## YCuSnSe$_{3}$ in Cmcm
r2SCAN results
volume of the conventional unit cell: 570.5 Å³
number of atoms in the cell: 24

## La$_{4}$P$_{2}$TeS in P2/m
r2SCAN+rVV10 results
unit cell volume: 228.5 Å³
number of formula units Z: 1
volume per atom: 28.56 Å³